{"formula": "La6Rh4Pd", "sg": "I-42m", "xc": "r2SCAN", "nearest-neighbour La–Pd distance [Å]": 2.91, "nearest-neighbour La–Rh distance [Å]": 2.94}